Computed values

| formula | symmetry | system | functional | result |
|---|---|---|---|---|
| ordered Mg0.75Zn0.25O | #123 | V_O defect, crystallographic site 1d, (x, y, z) = (0.5, 0.5, 0.5) | r2SCAN with HSE06 band edges | double donor level (2+/+) above Ev 2.15 eV; double donor level (2+/+) below Ec 2.37 eV; donor level (+/0) above Ev 2.45 eV; donor level (+/0) below Ec 2.08 eV |
| SnY2Zn3 | #25 | - | r²SCAN | ε1 at 633 nm -2.0; absorptive part ε2 of the complex permittivity for 633 nm light 14 |
| CsNaLaCl5 | C2/c | - | r2SCAN+rVV10 | dNN(Na–Cl) 2.64 Å; dNN(La–Cl) 2.77 Å; dNN(Cs–Cl) 3.42 Å |
| Ga2OF4 | Cc | - | PBEsol | calculated direct band gap 2.65 eV |